r2SCAN+rVV10 run on technetium(IV) bromide (Pbca, orthorhombic) finished: energy above the hull (EAH) = 0.0 meV per atom, cohesive energy of the solid = 3.08 eV atom⁻¹, D_calc = 4.83 g/cm³
DFT-r2SCAN run on NaS7SiY3 (P63, hexagonal) finished: energy above the hull (EAH) = 60 meV per atom, cohesive energy of the solid = 5.09 eV atom⁻¹, D_calc = 3.66 g/cm³ [lab value: density = 3.821 g/cm³ (hexagonal, single crystal, X-ray density)]
r2SCAN+rVV10 run on I2PbY2 (P-3m1, trigonal) finished: energy above the hull (EAH) = 0.0 meV per atom, cohesive energy of the solid = 4.20 eV atom⁻¹, D_calc = 5.96 g/cm³, formation enthalpy with spin-orbit coupling = -1.264 eV atom⁻¹
r2SCAN+rVV10 run on AsBiSe3 (P21/m, monoclinic) finished: energy above the hull (EAH) = 66 meV per atom, cohesive energy of the solid = 2.96 eV atom⁻¹, D_calc = 6.48 g/cm³, formation enthalpy with spin-orbit coupling = -0.172 eV atom⁻¹
r2SCAN+rVV10 run on CaSe4Y2 (Cmcm, orthorhombic) finished: energy above the hull (EAH) = 16 meV per atom, cohesive energy of the solid = 5.32 eV atom⁻¹, D_calc = 4.75 g/cm³ [lab value: CaSe4Y2 (Yb3Se4 type): density = 4.47 g/cm³ (X-ray)]
r2SCAN+rVV10 run on Cl8H2NaNp (P-1, triclinic) finished: energy above the hull (EAH) = 15 meV per atom, cohesive energy of the solid = 3.26 eV atom⁻¹, D_calc = 3.02 g/cm³, formation enthalpy with spin-orbit coupling = -1.505 eV atom⁻¹
DFT-r2SCAN run on cubic antiperovskite Ca3OSi finished: energy above the hull (EAH) = 0.0 meV per atom, cohesive energy of the solid = 4.39 eV atom⁻¹, D_calc = 2.64 g/cm³
r2SCAN+U run on CaMnO3 (R-3) finished: energy above the hull (EAH) = 52 meV per atom, D_calc = 4.12 g/cm³
r2SCAN+rVV10 run on K2HoYSe4 (P2/m) (remark: 4f levels left out) finished: energy above the hull (EAH) = 0.0 meV per atom, D_calc = 4.75 g/cm³
r2SCAN+rVV10 run on Sm(HSeO3)(SeO3)·2H2O (P212121, orthorhombic) (remark: 4f levels left out) finished: energy above the hull (EAH) = 6 meV per atom, D_calc = 3.88 g/cm³
r2SCAN+rVV10 run on SrLaAuS3 (P21/m) finished: energy above the hull (EAH) = 120 meV per atom, cohesive energy of the solid = 5.00 eV atom⁻¹, D_calc = 5.77 g/cm³, formation enthalpy with spin-orbit coupling = -1.798 eV atom⁻¹
r2SCAN+rVV10 run on CeLaS4Tl2 (P2/m, monoclinic) finished: energy above the hull (EAH) = 5 meV per atom, cohesive energy of the solid = 4.90 eV atom⁻¹, D_calc = 5.95 g/cm³, formation enthalpy with spin-orbit coupling = -1.666 eV atom⁻¹
r2SCAN+rVV10 run on K4Nb2OS10 (Pca21, orthorhombic) finished: energy above the hull (EAH) = 6 meV per atom, cohesive energy of the solid = 4.22 eV atom⁻¹, D_calc = 2.70 g/cm³
r2SCAN+rVV10 run on Br6Fr2LiSb (Fm-3m, cubic) finished: energy above the hull (EAH) = 8 meV per atom, D_calc = 5.19 g/cm³, formation enthalpy with spin-orbit coupling = -1.464 eV atom⁻¹
DFT-r2SCAN run on O2RbSb (C2/c, monoclinic) finished: energy above the hull (EAH) = 0.0 meV per atom, cohesive energy of the solid = 3.88 eV atom⁻¹, D_calc = 4.71 g/cm³, formation enthalpy with spin-orbit coupling = -1.626 eV atom⁻¹
r2SCAN+rVV10 run on SrHgUBr6 (P-31c) finished: energy above the hull (EAH) = 111 meV per atom, cohesive energy of the solid = 3.55 eV atom⁻¹, D_calc = 4.66 g/cm³, formation enthalpy with spin-orbit coupling = -1.565 eV atom⁻¹
DFT-r2SCAN run on F6GaPd (P-1, triclinic) finished: energy above the hull (EAH) = 53 meV per atom, cohesive energy of the solid = 3.67 eV atom⁻¹, D_calc = 5.00 g/cm³
r2SCAN+rVV10 run on BaCu2SSe3Sn (P1, triclinic) finished: energy above the hull (EAH) = 35 meV per atom, cohesive energy of the solid = 4.01 eV atom⁻¹, D_calc = 5.27 g/cm³, formation enthalpy with spin-orbit coupling = -0.862 eV atom⁻¹
r2SCAN+rVV10 run on TlZnInI4 (P21/m) finished: energy above the hull (EAH) = 13 meV per atom, cohesive energy of the solid = 2.42 eV atom⁻¹, D_calc = 5.54 g/cm³, formation enthalpy with spin-orbit coupling = -0.599 eV atom⁻¹
r2SCAN+U run on O6Sr2TaV (P21/c, monoclinic) finished: energy above the hull (EAH) = 0.0 meV per atom, D_calc = 6.70 g/cm³, formation enthalpy with spin-orbit coupling = -3.247 eV atom⁻¹
r2SCAN+rVV10 run on Nb2S9 (P-1, triclinic) finished: energy above the hull (EAH) = 26 meV per atom, cohesive energy of the solid = 4.43 eV atom⁻¹, D_calc = 3.20 g/cm³
r2SCAN+rVV10 run on C2H4N5NaO6 (C2/c, monoclinic) finished: energy above the hull (EAH) = 491 meV per atom, cohesive energy of the solid = 4.24 eV atom⁻¹, D_calc = 1.87 g/cm³
DFT-r2SCAN run on F7Rb2Tc (Pmmn, orthorhombic) finished: energy above the hull (EAH) = 0.0 meV per atom, cohesive energy of the solid = 4.11 eV atom⁻¹, D_calc = 3.70 g/cm³
r2SCAN+U run on Fe2GaO2(BO3) (Pbam) finished: energy above the hull (EAH) = 0.0 meV per atom, D_calc = 5.10 g/cm³
r2SCAN+U+rVV10 run on VI2Br (C2/m) finished: energy above the hull (EAH) = 17 meV per atom, D_calc = 4.80 g/cm³, formation enthalpy with spin-orbit coupling = -0.718 eV atom⁻¹
DFT-r2SCAN run on EuF6Pd (R-3, rhombohedral) finished: energy above the hull (EAH) = 90 meV per atom, cohesive energy of the solid = 4.09 eV atom⁻¹, D_calc = 4.94 g/cm³
r2SCAN+rVV10 run on At2GeLa2 (P-3m1, trigonal) finished: energy above the hull (EAH) = 0.0 meV per atom, D_calc = 6.56 g/cm³, formation enthalpy with spin-orbit coupling = -1.261 eV atom⁻¹
DFT-r2SCAN run on AgBSe2 (Pna21, orthorhombic) finished: energy above the hull (EAH) = 71 meV per atom, cohesive energy of the solid = 3.64 eV atom⁻¹, D_calc = 5.94 g/cm³
r2SCAN+U run on 15R-BaMnO3 (R-3m) finished: energy above the hull (EAH) = 0.0 meV per atom, D_calc = 6.02 g/cm³ [lab value: BaMnO3 (β, hexagonal, P63/mmc): density = 6.11 g/cm³ (X-ray density)]
r2SCAN+rVV10 run on AgPb(BF4)F2 (P1) finished: energy above the hull (EAH) = 60 meV per atom, cohesive energy of the solid = 4.48 eV atom⁻¹, D_calc = 5.48 g/cm³, formation enthalpy with spin-orbit coupling = -2.454 eV atom⁻¹
r2SCAN+U run on Mg2Ni3O8 (P63mc, hexagonal) finished: energy above the hull (EAH) = 115 meV per atom, D_calc = 4.63 g/cm³
DFT-r2SCAN run on Li2S4Tl2U (C2/m, monoclinic) finished: energy above the hull (EAH) = 27 meV per atom, cohesive energy of the solid = 4.01 eV atom⁻¹, D_calc = 6.18 g/cm³, formation enthalpy with spin-orbit coupling = -1.239 eV atom⁻¹